{"formula": "Ag12Al5Ga", "sg": "P-62m", "xc": "HSE", "unit cell volume [Å³]": 301.9, "number of atoms in the cell": 18}
{"formula": "tetragonal CuSc₄Mg₃", "sg": "P4/mmm", "xc": "SevenNet-0 (machine-learned potential)", "remark": "doubtful: it relaxed to a cell whose proportions differ from the given one's by over 8%", "unit cell volume (Z = 1) [Å³]": 173.6}
{"formula": "monoclinic Bi₃In₂Ca₂", "sg": "C2/m", "xc": "PET-OMAD-S (machine-learned potential)", "remark": "doubtful: it relaxed to a cell whose proportions differ from the given one's by over 8%", "unit cell volume (14 atoms) [Å³]": 451.9}
{"formula": "monoclinic NpTl₂KCl₈", "sg": "P2/m", "xc": "r2SCAN+rVV10", "unit cell volume (Z = 1) [Å³]": 389.9}
{"formula": "A15 GaMo₃", "xc": "r²SCAN", "unit cell volume [Å³]": 120.6, "number of formula units Z": 2}
{"formula": "hexagonal TiSiC₂", "sg": "P6₃mc", "xc": "GGA-PBE", "unit cell volume [Å³]": 94.58, "number of atoms in the cell": 8, "volume per atom [Å³]": 11.82}
{"formula": "SrBiSe2F", "sg": "Pmn21", "xc": "r2SCAN+rVV10", "unit cell volume (10 atoms) [Å³]": 249.6}
{"formula": "cubic InFe₄BaO₇", "sg": "F4̄3m", "xc": "GGA-PBEsol", "remark": "not the ground state", "unit cell volume [Å³]": 681.6, "number of atoms in the cell": 52}
{"formula": "monoclinic PoCl", "sg": "C2/m", "xc": "rVV10", "unit cell volume (Z = 8) [Å³]": 498.7, "volume per atom [Å³]": 31.17}
{"formula": "orthorhombic HgNi₂Eu₂", "sg": "Cmmm", "xc": "r²SCAN", "unit cell volume [Å³]": 219.0, "number of formula units Z": 2}
{"formula": "orthorhombic In₂Cu₂B", "sg": "Immm", "xc": "GGA-PBEsol", "unit cell volume (Z = 2) [Å³]": 149.4}
{"formula": "orthorhombic ordered Ge₀.₅Si₀.₅O₂", "sg": "Cmmm", "xc": "rigid-ion Morse (force field)", "unit cell volume [Å³]": 106.4, "number of atoms in the cell": 12}
{"formula": "monoclinic SnCdAs₂", "sg": "Cm", "xc": "GGA-PBEsol", "remark": "doubtful: it relaxed to a cell whose proportions differ from the given one's by over 8%", "unit cell volume (8 atoms) [Å³]": 225.8}
{"formula": "orthorhombic Pt₅PdGe₃", "sg": "Amm2", "xc": "PET-OMat-S (machine-learned potential)", "unit cell volume [Å³]": 284.3, "number of atoms in the cell": 18}
{"formula": "monoclinic NiPdGeSi", "sg": "P2₁/m", "xc": "GGA-PBEsol", "unit cell volume (8 atoms) [Å³]": 111.1}
{"formula": "tetragonal AlZrC₂", "sg": "P4/mmm", "xc": "TPSS", "unit cell volume [Å³]": 47.09, "number of atoms in the cell": 4, "volume per atom [Å³]": 11.77}
{"formula": "tetragonal Li₃SbO₄", "sg": "I4/mmm", "xc": "GGA-PBEsol", "unit cell volume (Z = 2) [Å³]": 147.0}
{"formula": "cubic Ni₄ScMg", "sg": "F4̄3m", "xc": "GGA-PBEsol", "unit cell volume [Å³]": 308.9, "number of formula units Z": 4}
{"formula": "triclinic C₁₅H₁₀F₃N₅O₂", "sg": "P1̄", "xc": "r2SCAN+rVV10", "unit cell volume (70 atoms) [Å³]": 696.5, "volume per atom [Å³]": 9.950}
{"formula": "B2 SiRu", "xc": "PBE+rVV10L", "unit cell volume [Å³]": 25.21, "number of atoms in the cell": 2, "volume per atom [Å³]": 12.61}
{"formula": "tetragonal Ga₈CoGd₂", "sg": "P4/mmm", "xc": "r²SCAN", "unit cell volume (11 atoms) [Å³]": 197.4}
{"formula": "tetragonal ordered Cd₀.₂Zn₀.₈Te", "sg": "I4̄m2", "xc": "GGA-PBE", "unit cell volume [Å³]": 615.2, "number of atoms in the cell": 20}
{"formula": "monoclinic SnY₂GeO₇", "sg": "Cm", "xc": "r²SCAN", "unit cell volume [Å³]": 328.6, "number of atoms in the cell": 22}
{"formula": "Ru2Ag", "sg": "R32", "xc": "HSE", "unit cell volume (hexagonal axes) [Å³]": 264.1, "number of atoms in the cell": 18}